We ran SevenNet-l3i5 (machine-learned potential) on aluminum arsenate in Cmcm and found that its formation energy is -1.91 eV atom⁻¹. As measured, AlAsO4 (P3121) has a formation enthalpy of -1431.1 kJ/mol (298.15 K).